DFT results

BiFeB2O6 [R-3, No. 148] was studied in HSE06 hybrid DFT, where its electronic part of the relative permittivity (ε_el) equals 4.44, its real part of the refractive index equals 2.11, its birefringence Δn equals 0.085, its below-gap reflectance equals 0.127 and its electronic polarizability volume equals 13.8 Å³ per formula unit.